Computed values

| Crystal | Symmetry | Functional | Result |
|---|---|---|---|
| Fe4Ni5Rh2 | P-1 | r²SCAN | electric field gradient (EFG) Vzz at rhodium nuclei 1.75 ×10²¹ V/m²; asymmetry parameter of the electric field gradient at Rh 0.27 |
| Ba3Pd2Zn9 | Immm | r²SCAN | electric field gradient (EFG) Vzz at palladium nuclei -3.59 ×10²¹ V/m²; asymmetry parameter of the electric field gradient at Pd 0.87; unsigned quadrupole coupling constant (QCC) of Pd 57.3 MHz; highest Pd NQR frequency 15.5 MHz |
| La6RuIr | R-3 | r²SCAN | electric field gradient (EFG) Vzz at lanthanum nuclei -7.35 ×10²¹ V/m²; asymmetry parameter of the electric field gradient at La 0.31; unsigned quadrupole coupling constant (QCC) of La 36.6 MHz; highest La NQR frequency 7.77 MHz; electric field gradient (EFG) Vzz at ruthenium nuclei 0.25 ×10²¹ V/m²; asymmetry parameter of the electric field gradient at Ru 0.00 |
| Na3Tl3MnI8 | R-3m | r2SCAN+U+rVV10 | electric field gradient (EFG) Vzz at sodium nuclei 0.167 ×10²¹ V/m²; asymmetry parameter of the electric field gradient at Na 0.36; unsigned quadrupole coupling constant (QCC) of Na 0.421 MHz; highest Na NQR frequency 0.215 MHz; electric field gradient (EFG) Vzz at thallium nuclei -5.63 ×10²¹ V/m²; asymmetry parameter of the electric field gradient at Tl 0.59 |
| vacancy-ordered double perovskite cesium zirconium chloride | - | r2SCAN+rVV10 | electric field gradient (EFG) Vzz at cesium nuclei 0.00 ×10²¹ V/m²; electric field gradient (EFG) Vzz at zirconium nuclei 0.00 ×10²¹ V/m²; electric field gradient (EFG) Vzz at chlorine nuclei 4.35 ×10²¹ V/m²; asymmetry parameter of the electric field gradient at Cl 0.00; unsigned quadrupole coupling constant (QCC) of Cl 8.59 MHz; highest Cl NQR frequency 4.30 MHz |
| Tl2SnGeBr6 | P21/c | r2SCAN+rVV10 | electric field gradient (EFG) Vzz at thallium nuclei -3.74 ×10²¹ V/m²; asymmetry parameter of the electric field gradient at Tl 0.11; electric field gradient (EFG) Vzz at tin nuclei 1.01 ×10²¹ V/m²; asymmetry parameter of the electric field gradient at Sn 0.30; electric field gradient (EFG) Vzz at germanium nuclei 0.30 ×10²¹ V/m²; asymmetry parameter of the electric field gradient at Ge 0.74 |
| CrSeCl | P3m1 | r2SCAN+rVV10 | electric field gradient (EFG) Vzz at chromium nuclei 0.087 ×10²¹ V/m²; asymmetry parameter of the electric field gradient at Cr 0.00; unsigned quadrupole coupling constant (QCC) of Cr 0.315 MHz; highest Cr NQR frequency 0.157 MHz; electric field gradient (EFG) Vzz at selenium nuclei -9.50 ×10²¹ V/m²; asymmetry parameter of the electric field gradient at Se 0.00 |
| Ca2InSn3 | Cmmm | r²SCAN | electric field gradient (EFG) Vzz at calcium nuclei -0.45 ×10²¹ V/m²; asymmetry parameter of the electric field gradient at Ca 0.77; unsigned quadrupole coupling constant (QCC) of Ca 0.448 MHz; highest Ca NQR frequency 0.090 MHz; electric field gradient (EFG) Vzz at indium nuclei -9.87 ×10²¹ V/m²; asymmetry parameter of the electric field gradient at In 0.10 |
| C24H34N4NiS4 | P-1 | r2SCAN+rVV10 | electric field gradient (EFG) Vzz at nickel nuclei -17.0 ×10²¹ V/m²; asymmetry parameter of the electric field gradient at Ni 0.09; unsigned quadrupole coupling constant (QCC) of Ni 66.5 MHz; highest Ni NQR frequency 33.3 MHz |
| V2PTe2 | R-3m | r2SCAN+rVV10 | electric field gradient (EFG) Vzz at tellurium nuclei -21.1 ×10²¹ V/m²; asymmetry parameter of the electric field gradient at Te 0.17 |
| Ca2InBi5 | Cmmm | r2SCAN+rVV10 | electric field gradient (EFG) Vzz at calcium nuclei -0.48 ×10²¹ V/m²; asymmetry parameter of the electric field gradient at Ca 0.86; unsigned quadrupole coupling constant (QCC) of Ca 0.469 MHz; highest Ca NQR frequency 0.092 MHz; electric field gradient (EFG) Vzz at indium nuclei -3.62 ×10²¹ V/m²; asymmetry parameter of the electric field gradient at In 0.21 |
| Sr2Pd4AlSn3 | P-4m2 | r²SCAN | electric field gradient (EFG) Vzz at strontium nuclei 0.97 ×10²¹ V/m²; asymmetry parameter of the electric field gradient at Sr 0.49; unsigned quadrupole coupling constant (QCC) of Sr 7.16 MHz; highest Sr NQR frequency 1.17 MHz; electric field gradient (EFG) Vzz at aluminum nuclei -0.56 ×10²¹ V/m²; asymmetry parameter of the electric field gradient at Al 0.00 |
| BaAg2BiAs | P4/nmm | r2SCAN+rVV10 | electric field gradient (EFG) Vzz at barium nuclei 3.80 ×10²¹ V/m²; asymmetry parameter of the electric field gradient at Ba 0.00; unsigned quadrupole coupling constant (QCC) of Ba 21.7 MHz; highest Ba NQR frequency 10.8 MHz; electric field gradient (EFG) Vzz at bismuth nuclei -56.9 ×10²¹ V/m²; asymmetry parameter of the electric field gradient at Bi 0.00 |
| YbCuGe | P6_3/mmc | r²SCAN | electric field gradient (EFG) Vzz at copper nuclei 5.36 ×10²¹ V/m²; asymmetry parameter of the electric field gradient at Cu 0.01; unsigned quadrupole coupling constant (QCC) of Cu 28.5 MHz; highest Cu NQR frequency 14.3 MHz; electric field gradient (EFG) Vzz at germanium nuclei 2.33 ×10²¹ V/m²; asymmetry parameter of the electric field gradient at Ge 0.03 |
| Sr2Pt4CuAs3 | P-4m2 | r²SCAN | electric field gradient (EFG) Vzz at strontium nuclei -0.84 ×10²¹ V/m²; asymmetry parameter of the electric field gradient at Sr 0.57; unsigned quadrupole coupling constant (QCC) of Sr 6.19 MHz; highest Sr NQR frequency 1.00 MHz; electric field gradient (EFG) Vzz at copper nuclei 1.68 ×10²¹ V/m²; asymmetry parameter of the electric field gradient at Cu 0.00 |
| AgInZrBr6 | P-31c | r2SCAN+rVV10 | electric field gradient (EFG) Vzz at zirconium nuclei -0.39 ×10²¹ V/m²; asymmetry parameter of the electric field gradient at Zr 0.00; unsigned quadrupole coupling constant (QCC) of Zr 1.67 MHz; highest Zr NQR frequency 0.501 MHz; electric field gradient (EFG) Vzz at bromine nuclei 12.2 ×10²¹ V/m²; asymmetry parameter of the electric field gradient at Br 0.88 |
| SrSiTeO6 | P-31c | r²SCAN | electric field gradient (EFG) Vzz at tellurium nuclei 3.36 ×10²¹ V/m²; asymmetry parameter of the electric field gradient at Te 0.00; electric field gradient (EFG) Vzz at oxygen nuclei 10.1 ×10²¹ V/m²; asymmetry parameter of the electric field gradient at O 0.68; unsigned quadrupole coupling constant (QCC) of O 6.24 MHz; highest O NQR frequency 1.74 MHz |
| ScAg2In | P63/mmc | r²SCAN | electric field gradient (EFG) Vzz at indium nuclei 17.4 ×10²¹ V/m²; asymmetry parameter of the electric field gradient at In 0.00; unsigned quadrupole coupling constant (QCC) of In 324 MHz; highest In NQR frequency 54.1 MHz |
| Hf2Ti4In2C | Immm | r²SCAN | electric field gradient (EFG) Vzz at hafnium nuclei -36.5 ×10²¹ V/m²; asymmetry parameter of the electric field gradient at Hf 0.11; unsigned quadrupole coupling constant (QCC) of Hf 2978 MHz; highest Hf NQR frequency 637 MHz; electric field gradient (EFG) Vzz at titanium nuclei -9.26 ×10²¹ V/m²; asymmetry parameter of the electric field gradient at Ti 0.17 |
| Hf3AlCN | P-3m1 | r²SCAN | electric field gradient (EFG) Vzz at nitrogen nuclei -0.59 ×10²¹ V/m²; asymmetry parameter of the electric field gradient at N 0.00; unsigned quadrupole coupling constant (QCC) of N 0.294 MHz; highest N NQR frequency 0.220 MHz |
| Fe2Pt8Ga | C2/m | r²SCAN | electric field gradient (EFG) Vzz at iron nuclei -1.27 ×10²¹ V/m²; asymmetry parameter of the electric field gradient at Fe 0.21; electric field gradient (EFG) Vzz at gallium nuclei -4.33 ×10²¹ V/m²; asymmetry parameter of the electric field gradient at Ga 0.09; unsigned quadrupole coupling constant (QCC) of Ga 17.9 MHz; highest Ga NQR frequency 8.96 MHz |
| Cs2NaGeSb2 | Ibam | r2SCAN+rVV10 | electric field gradient (EFG) Vzz at cesium nuclei -3.32 ×10²¹ V/m²; asymmetry parameter of the electric field gradient at Cs 0.47; unsigned quadrupole coupling constant (QCC) of Cs 0.276 MHz; highest Cs NQR frequency 0.058 MHz; electric field gradient (EFG) Vzz at sodium nuclei 0.85 ×10²¹ V/m²; asymmetry parameter of the electric field gradient at Na 0.07 |
| ordered Rb1.5Na0.5WO4 | P-3m1 | r²SCAN | electric field gradient (EFG) Vzz at sodium nuclei -0.64 ×10²¹ V/m²; asymmetry parameter of the electric field gradient at Na 0.00; unsigned quadrupole coupling constant (QCC) of Na 1.62 MHz; highest Na NQR frequency 0.809 MHz; electric field gradient (EFG) Vzz at tungsten nuclei -10.1 ×10²¹ V/m²; asymmetry parameter of the electric field gradient at W 0.00 |
| ZrSnBi | P4/nmm | r2SCAN+rVV10 | electric field gradient (EFG) Vzz at bismuth nuclei 18.3 ×10²¹ V/m²; asymmetry parameter of the electric field gradient at Bi 0.00; unsigned quadrupole coupling constant (QCC) of Bi 187 MHz; highest Bi NQR frequency 31.2 MHz |
| Rb3InSb2 | Ibam | r2SCAN+rVV10 | electric field gradient (EFG) Vzz at indium nuclei -0.56 ×10²¹ V/m²; asymmetry parameter of the electric field gradient at In 0.07; unsigned quadrupole coupling constant (QCC) of In 10.5 MHz; highest In NQR frequency 1.75 MHz; electric field gradient (EFG) Vzz at antimony nuclei -25.6 ×10²¹ V/m²; asymmetry parameter of the electric field gradient at Sb 0.19 |
| Ca2Ni2RhGe2 | Pmma | r²SCAN | electric field gradient (EFG) Vzz at nickel nuclei 3.02 ×10²¹ V/m²; asymmetry parameter of the electric field gradient at Ni 0.97; unsigned quadrupole coupling constant (QCC) of Ni 11.8 MHz; highest Ni NQR frequency 6.78 MHz; electric field gradient (EFG) Vzz at rhodium nuclei 3.78 ×10²¹ V/m²; asymmetry parameter of the electric field gradient at Rh 0.13 |
| RbTl4F12 | Im-3m | r²SCAN | electric field gradient (EFG) Vzz at rubidium nuclei 0.00 ×10²¹ V/m²; electric field gradient (EFG) Vzz at thallium nuclei -6.40 ×10²¹ V/m²; asymmetry parameter of the electric field gradient at Tl 0.00; electric field gradient (EFG) Vzz at fluorine nuclei 17.0 ×10²¹ V/m²; asymmetry parameter of the electric field gradient at F 0.06 |
| MgMnO(AsO4) | P2_12_12_1 | r2SCAN+U | electric field gradient (EFG) Vzz at magnesium nuclei -3.42 ×10²¹ V/m²; asymmetry parameter of the electric field gradient at Mg 0.79; unsigned quadrupole coupling constant (QCC) of Mg 16.5 MHz; highest Mg NQR frequency 4.51 MHz; electric field gradient (EFG) Vzz at manganese nuclei 1.36 ×10²¹ V/m²; asymmetry parameter of the electric field gradient at Mn 0.84 |
| Zr2PdZn3 | Fmmm | r²SCAN | electric field gradient (EFG) Vzz at palladium nuclei 9.92 ×10²¹ V/m²; asymmetry parameter of the electric field gradient at Pd 0.08; unsigned quadrupole coupling constant (QCC) of Pd 158 MHz; highest Pd NQR frequency 47.4 MHz |
| Pb4Zr3TiO12 | Cm | r²SCAN | electric field gradient (EFG) Vzz at titanium nuclei 3.98 ×10²¹ V/m²; asymmetry parameter of the electric field gradient at Ti 0.27; unsigned quadrupole coupling constant (QCC) of Ti 23.7 MHz; highest Ti NQR frequency 5.05 MHz |
| BaAg2GeTe4 | I222 | r2SCAN+rVV10 | electric field gradient (EFG) Vzz at germanium nuclei 1.45 ×10²¹ V/m²; asymmetry parameter of the electric field gradient at Ge 0.52; unsigned quadrupole coupling constant (QCC) of Ge 6.88 MHz; highest Ge NQR frequency 1.12 MHz; electric field gradient (EFG) Vzz at tellurium nuclei 46.2 ×10²¹ V/m²; asymmetry parameter of the electric field gradient at Te 0.68 |
| ZnZr4N3 | P6_3/mmc | r²SCAN | electric field gradient (EFG) Vzz at zinc nuclei -10.6 ×10²¹ V/m²; asymmetry parameter of the electric field gradient at Zn 0.00; unsigned quadrupole coupling constant (QCC) of Zn 31.2 MHz; highest Zn NQR frequency 9.37 MHz |